Calculated properties

At the DFT (LDA) level, Hg3PClI2 [Pm] shows a cell volume per atom of 28.5 A^3/atom.
According to r2SCAN+rVV10 shifted to the HSE06 gap, Fr4CdBi2 [R-3m] has a computed onset–gap separation (E_onset − E_gap) of 0.80 eV, a direct absorption edge (α = 10 μm⁻¹) of 2.01 eV, an α_direct at λ = 589 nm of 13 per μm and a maximum theoretical PV efficiency for a 0.5-micrometer-thick absorber (direct absorption only) of 9.2 %.
At the r2SCAN + SOC level, holes in CsK2Ho(PO4)2 [P-3m1] (remark: The holes are so heavy that they may hop rather than move in bands, which the calculation assumes) shows a largest ratio of power factor to scattering time at 300 K of 18 ×10¹⁰ W/(m K² s), a largest ratio of power factor to scattering time at 600 K of 21 ×10¹⁰ W/(m K² s) and a largest ratio of power factor to scattering time at 900 K of 21 ×10¹⁰ W/(m K² s).
At the r2SCAN+rVV10 level, LiZnP [F-43m] shows a modulus of rigidity (G) of 58 GPa and a Young's modulus of 138 GPa.
At the DFT (r2SCAN) level, Zr5GaSn3(10-10) [P63/mcm] (Sn termination above Zr) shows an isotropic part of the surface stress tensor (positive for tension) of 2.5 N/m.
According to r2SCAN+rVV10 and r2SCAN, Tl2Te3 [C2/c] has a frequency ω of the strongest infrared-active mode of 80 1/cm, an IR intensity of the most intense mode of 279 km/mol, a sum of IR intensities of 1020 km/mol and a highest polar longitudinal optical phonon frequency of 122 1/cm.
At the optB88-vdW level, Cu4Si [I4/m] (+1.5% uniaxial strain parallel to [001]) shows a D(E) averaged from about 0.2 eV below to about 0.2 eV above E_F of 0.271 states/eV per atom, an energy relative to the unstrained structure of 0.815 meV/atom and an applied uniaxial stress (σ > 0 for tension) of 1.537 GPa.
According to r2SCAN+rVV10, tetragonal Mo5Si3 (110) on tetragonal CdSnAs2 (110) (remark: this method failed a lab check: work of separation) has a work of separation W_sep of 2.50 J/m^2.
At the DFT (r2SCAN) level, tin-119 Mössbauer spectra of Y3RuGa3Sn2 [P-62m] shows a Sn IS vs. CaSnO3 or SnO2 of 1.84 mm/s, a Mössbauer quadrupole splitting of tin of 1.26 mm/s, a zz component of the Sn electric-field-gradient tensor in its principal axis system of -15.2 ×10²¹ V/m² and a quadrupole asymmetry parameter for tin of 0.00.
At the DFT (r2SCAN) level, TiTa4Nb4 [I4/mmm] shows a N(E_F) of 1.32 per eV per atom.
According to r2SCAN+rVV10, PtSi (011) covered by Rh (111) has a film–substrate separation of 1.69 angstrom.
According to DFT (r2SCAN), Ti6IrP2 [P-62m] has a 3d-projected local density of states at the Fermi level per eV per titanium atom of 0.95, a 5d-projected local density of states at the Fermi level per eV per iridium atom of 0.27 and a 3p-projected local density of states at the Fermi level per eV per phosphorus atom of 0.055.
At the r2SCAN shifted to the HSE06 gap level, TlAlSi3O8 [P-1] shows a refractive index at 589 nm at 21° to the c axis of 1.65, a n(589 nm) at 36° from the a axis of 1.66 and an index of refraction at 32° to the b-axis for a wavelength of 589 nm of 1.66.
At the r2SCAN+rVV10 level, CoTiTe2 [Cmce] shows a density of states at the Fermi energy including spin-orbit interaction of 0.20 per eV per atom.
At the r2SCAN+U level, Ag5CuF8 [Cm] shows a minimum Cu–F interatomic distance of 1.91 angstrom and a minimum Ag–F interatomic distance of 2.12 angstrom.
At the r2SCAN+rVV10 level, MoAgAsS [Pmn21] shows a computed electronic band gap of 0.09 eV.
According to r2SCAN+rVV10, C11H15BF2 [P-1] has a modulus of rigidity (G) of 5.5 GPa, a Young's modulus of 14.5 GPa, a transverse contraction ratio of 0.31, a mass density of 1.38 g/cm3, a bulk modulus (K) of 12.3 GPa and a Ranganathan–Ostoja-Starzewski anisotropy index of 7.6.
At the r2SCAN+rVV10 level, Ag2PSe5 [P1] shows a plasma frequency ω_p of 2.21 eV, an rms Fermi velocity ⟨v_F²⟩^(1/2) of 3.79 ×10⁵ m/s, a ρ_0λ product of 39.3 ×10⁻¹⁶ Ω m², a plasma frequency along the direction where it is lowest of 1.24 eV, a largest principal value of ω_p of 2.99 eV and a resistivity–mean free path product along the best axis of 21.5 ×10⁻¹⁶ Ω m².
According to PET-OMAD-S (machine-learned potential), chalcopyrite CdSnAs2 has a formation energy per atom of -0.09 eV per atom. Experiment gives it a formation enthalpy of -60.7 kJ/mol.
According to DFT (r2SCAN), TiCuGe [Pnma] has a resistivity ρ_a at T = 300 K of 40 micro-ohm cm, a ρ (I ∥ b) at 300 K of 80 micro-ohm cm and a c-axis resistivity at 300 K of 67 micro-ohm cm.
According to DFT (r2SCAN), La2NiIr4As3 [P-4m2] has a relative change in magnetic moment per unit volumetric strain, (dM/M)/(dV/V) of 2.55 and a bulk modulus (K) of 171 GPa.
According to DFT (r2SCAN), AcFe2H6 [P6/mmm] has a net magnetization of 0.00 μB/atom.
At the r2SCAN+rVV10 level, RbGdSeS [R3m] shows a Weiss temperature θ_W of -11 K.
At the DFT (r2SCAN) level, Ba2YMn3O8 [P4/mmm] shows a K_0 of 148 GPa.
At the DFT (r2SCAN) level, YCo4Sn4Ge2 [I-42m] shows a cell volume per atom of 17.4 A^3/atom.
At the DFT (PBEsol) level, Ga2Al [P4/mmm] shows a cell volume per atom of 17.7 A^3/atom.
At the r2SCANh level, Ga32As8P23N [C222] shows a formation energy per atom of -0.51 eV per atom.
At the DFT (r2SCAN) level, ZrZnInGa [Pmmm] shows a cell volume per atom of 18.3 A^3/atom.
At the DFT (r2SCAN) level, Ca2CuO2Cl2 [I4/mmm] (for T = 300 K) shows a cubic anharmonic force as a percentage of the harmonic force at classical thermal displacements of 17, a percent of heat-carrying phonon scattering due to four-phonon processes of 12 and a wave-like tunneling share of κ_L in percent of 13.
At the r2SCAN with HSE06 band edges level, Ni on Ga's site in BaGa4O7 [Pmn21] (site 4b at 0.25 0.19 0.48, in the growth that favours it most) shows a defect formation energy of the +2 charge state for E_F at the valence band edge of 0.44 eV, a defect formation energy of the +1 charge state for E_F at the valence band edge of 0.28 eV, a defect formation energy of the 0 charge state for E_F at the valence band edge of 1.23 eV, a defect formation energy of the -1 charge state for E_F at the valence band edge of 3.96 eV and a defect formation energy of the -2 charge state for E_F at the valence band edge of 8.82 eV.
At the r2SCAN + SOC level, negative charge carriers (e⁻) in BaGa2O4 [Cc] shows a S at carrier concentration 1e+18 cm⁻³ and T = 900 K of -518 μV/K, a S at carrier concentration 1e+19 cm⁻³ and T = 900 K of -321 μV/K and a S at carrier concentration 1e+20 cm⁻³ and T = 900 K of -143 μV/K.
According to RPA@r2SCAN, ordered LiBa0.5Ca0.5As [P-3m1] has a formation energy per atom of -1.17 eV per atom.